Task: estimate the r2SCAN+rVV10 result for KTaS$_3$ [Pna2$_1$].
Answer: cell volume 497.0 Å³ and number of atoms in the cell 20

Task: estimate the PET-MAD-S 1.6 (machine-learned potential) result for ScAlN2 [Pmc21] (remark: doubtful: it relaxed to a cell whose proportions differ from the given one's by over 8%).
Answer: cell volume 97.72 Å³ and number of atoms in the cell 8